Computed values

compound & space group & functional & unit-cell volume [Å³] & number of formula units Z \\
\hline
BaRhO6I & P312 & SCAN+rVV10 & 136.2 & 1 \\